We ran PBEsol on MgPb2Se2Te (space group Imm2) and found that its unit-cell volume (12 atoms) is 332.5 Å³ and its volume per atom is 27.71 Å³.
When Mn2SeTe (space group R3m) is calculated with PBE (remark: not the ground state), the unit-cell volume (hexagonal axes) is 347.8 Å³, the number of formula units Z is 3 and the volume per atom is 28.98 Å³.
We ran r2SCAN on BaCaGe (space group Pnma) and found that its unit-cell volume is 399.8 Å³, its number of atoms in the cell is 12 and its volume per atom is 33.32 Å³.
We ran r2SCAN on Ge3O12SiZn4 (space group Cm) and found that its unit-cell volume is 520.4 Å³ and its number of formula units Z is 2.